Crystal; Space group; Method; Result
CsPuCl14; C2; r2SCAN+rVV10; "⟨V_Bader⟩(Cs) 36.2 Å3; ⟨V_Bader⟩(Pu) 16.5 Å3; ⟨V_Bader⟩(Cl) 29.9 Å3"
La2CuAu; Amm2, No. 38; r²SCAN; "⟨V_Bader⟩(La) 25.1 Å3; ⟨V_Bader⟩(Cu) 24.9 Å3; ⟨V_Bader⟩(Au) 31.3 Å3"
YAgSi; Pnma, No. 62; r²SCAN; "⟨V_Bader⟩(Y) 15.7 Å3; ⟨V_Bader⟩(Ag) 21.0 Å3; ⟨V_Bader⟩(Si) 23.5 Å3"
Ra2YbTaO6; Fm-3m; r²SCAN; "⟨V_Bader⟩(Ra) 25.0 Å3; ⟨V_Bader⟩(Yb) 11.9 Å3; ⟨V_Bader⟩(Ta) 9.0 Å3; ⟨V_Bader⟩(O) 13.6 Å3"
U5Mo10B24; Pmmn, No. 59; r²SCAN; "⟨V_Bader⟩(U) 17.1 Å3; ⟨V_Bader⟩(Mo) 12.7 Å3; ⟨V_Bader⟩(B) 8.2 Å3"
CaCu2Sn; P6_3/mmc, No. 194; r²SCAN; "⟨V_Bader⟩(Ca) 15.0 Å3; ⟨V_Bader⟩(Cu) 19.5 Å3; ⟨V_Bader⟩(Sn) 28.5 Å3"
HgGaPaO5; C2/c, No. 15; r²SCAN; "⟨V_Bader⟩(Hg) 23.8 Å3; ⟨V_Bader⟩(Ga) 9.5 Å3; ⟨V_Bader⟩(Pa) 16.0 Å3; ⟨V_Bader⟩(O) 17.1 Å3"
Rb3TeBr; Pnma; r2SCAN+rVV10; "⟨V_Bader⟩(Rb) 31.2 Å3; ⟨V_Bader⟩(Te) 68.3 Å3; ⟨V_Bader⟩(Br) 44.8 Å3"
Sc4Ru3Sn; R-3m; r²SCAN; "⟨V_Bader⟩(Sc) 10.5 Å3; ⟨V_Bader⟩(Ru) 24.2 Å3; ⟨V_Bader⟩(Sn) 26.4 Å3"
Pb2YNpO6; P2_1/c, No. 14; r2SCAN+U; "⟨V_Bader⟩(Pb) 22.0 Å3; ⟨V_Bader⟩(Y) 12.5 Å3; ⟨V_Bader⟩(Np) 15.0 Å3; ⟨V_Bader⟩(O) 14.5 Å3"
Cs6H2ClF3; C2/m, No. 12; r2SCAN+rVV10; "⟨V_Bader⟩(Cs) 38.4 Å3; ⟨V_Bader⟩(H) 21.1 Å3; ⟨V_Bader⟩(Cl) 35.5 Å3; ⟨V_Bader⟩(F) 18.4 Å3"
VFePt3; C2/c, No. 15; r²SCAN; "⟨V_Bader⟩(V) 9.3 Å3; ⟨V_Bader⟩(Fe) 10.3 Å3; ⟨V_Bader⟩(Pt) 17.4 Å3"
RbNa2NpI6; R3, No. 146; r2SCAN+U; "⟨V_Bader⟩(Rb) 30.7 Å3; ⟨V_Bader⟩(Na) 10.8 Å3; ⟨V_Bader⟩(Np) 24.1 Å3; ⟨V_Bader⟩(I) 58.5 Å3"
Pb2ZnCoO6; R3, No. 146; r2SCAN+U; "⟨V_Bader⟩(Pb) 14.4 Å3; ⟨V_Bader⟩(Zn) 9.2 Å3; ⟨V_Bader⟩(Co) 9.3 Å3; ⟨V_Bader⟩(O) 12.5 Å3"
ThCu4Si3; P4/mmm, No. 123; r²SCAN; "⟨V_Bader⟩(Th) 21.1 Å3; ⟨V_Bader⟩(Cu) 13.6 Å3; ⟨V_Bader⟩(Si) 16.1 Å3"
Y3CF3; R-3; r²SCAN; "⟨V_Bader⟩(Y) 15.6 Å3; ⟨V_Bader⟩(C) 21.7 Å3; ⟨V_Bader⟩(F) 13.0 Å3"